Calculated properties

Compound  Space group  Case  Method  Result
Li3NbO4  P2/c  at 300 K  DFT-r2SCAN  cubic anharmonic force as a percentage of the harmonic force at classical thermal displacements 16; four-phonon share of heat-carrying phonon scattering in per cent 13; percentage of lattice thermal conductivity from wave-like tunnelling 20
SrMo2O2(P2O7)2  P21/c  at 600 K  r2SCAN+U  cubic anharmonic force as a percentage of the harmonic force at classical thermal displacements 19; four-phonon share of heat-carrying phonon scattering in per cent 34; percentage of lattice thermal conductivity from wave-like tunnelling 55
Ga1 Mn1 Sr2 Te5  Cmc21  absolute temperature 300 K  r2SCAN+rVV10  cubic anharmonic force as a percentage of the harmonic force at classical thermal displacements 23; four-phonon share of heat-carrying phonon scattering in per cent 13; percentage of lattice thermal conductivity from wave-like tunnelling 18
B1 Ge1 Li1 O4  I-4  absolute temperature 600 K  DFT-r2SCAN  cubic anharmonic force as a percentage of the harmonic force at classical thermal displacements 19; four-phonon share of heat-carrying phonon scattering in per cent 9; percentage of lattice thermal conductivity from wave-like tunnelling 3
Nb2 O8 Ti1 Zn1  P2  absolute temperature 300 K  DFT-r2SCAN  cubic anharmonic force as a percentage of the harmonic force at classical thermal displacements 15; four-phonon share of heat-carrying phonon scattering in per cent 12; percentage of lattice thermal conductivity from wave-like tunnelling 21
Ba6ZnRu2O12  C2/m  at 600 K  DFT-r2SCAN  cubic anharmonic force as a percentage of the harmonic force at classical thermal displacements 24; four-phonon share of heat-carrying phonon scattering in per cent 13
Ba1 O6 Ru2  P-31m  absolute temperature 600 K  DFT-r2SCAN  cubic anharmonic force as a percentage of the harmonic force at classical thermal displacements 23; four-phonon share of heat-carrying phonon scattering in per cent 14; percentage of lattice thermal conductivity from wave-like tunnelling 11
BaWO4-II  -  absolute temperature 300 K  DFT-r2SCAN  cubic anharmonic force as a percentage of the harmonic force at classical thermal displacements 14; four-phonon share of heat-carrying phonon scattering in per cent 12; percentage of lattice thermal conductivity from wave-like tunnelling 33
MgHgSe2  P21/m  at 300 K  r2SCAN+rVV10  cubic anharmonic force as a percentage of the harmonic force at classical thermal displacements 24; four-phonon share of heat-carrying phonon scattering in per cent 21; percentage of lattice thermal conductivity from wave-like tunnelling 9
aluminate sodalite Cd4Al6O12Te  -  absolute temperature 300 K  DFT-r2SCAN  cubic anharmonic force as a percentage of the harmonic force at classical thermal displacements 16; four-phonon share of heat-carrying phonon scattering in per cent 8; percentage of lattice thermal conductivity from wave-like tunnelling 5
BaAl2S4  P4/nbm  at 600 K  r2SCAN+rVV10  cubic anharmonic force as a percentage of the harmonic force at classical thermal displacements 23; four-phonon share of heat-carrying phonon scattering in per cent 16; percentage of lattice thermal conductivity from wave-like tunnelling 6
scheelite-type AgTcO4  -  absolute temperature 300 K  DFT-r2SCAN  cubic anharmonic force as a percentage of the harmonic force at classical thermal displacements 15; four-phonon share of heat-carrying phonon scattering in per cent 23; percentage of lattice thermal conductivity from wave-like tunnelling 31
Ni3 Pd1 Si4  P21/m  absolute temperature 300 K  DFT-r2SCAN  cubic anharmonic force as a percentage of the harmonic force at classical thermal displacements 18; four-phonon share of heat-carrying phonon scattering in per cent 3; percentage of lattice thermal conductivity from wave-like tunnelling 4
Mg2 O6 Ta1 V1  R3  absolute temperature 300 K  r2SCAN+U  cubic anharmonic force as a percentage of the harmonic force at classical thermal displacements 16; four-phonon share of heat-carrying phonon scattering in per cent 3; percentage of lattice thermal conductivity from wave-like tunnelling 7
Ag2SnSiTe4  Fmm2  at 300 K  r2SCAN+rVV10  cubic anharmonic force as a percentage of the harmonic force at classical thermal displacements 24; four-phonon share of heat-carrying phonon scattering in per cent 24; percentage of lattice thermal conductivity from wave-like tunnelling 23
Ca2 N2 Pt1  I4/mmm  absolute temperature 600 K  DFT-r2SCAN  cubic anharmonic force as a percentage of the harmonic force at classical thermal displacements 29; four-phonon share of heat-carrying phonon scattering in per cent 10; percentage of lattice thermal conductivity from wave-like tunnelling 3